Computed values

Sr3SiN3 in R-3, elements: metals by r²SCAN => lowest formation energy of an AB + BA antisite defect pair 3.32 eV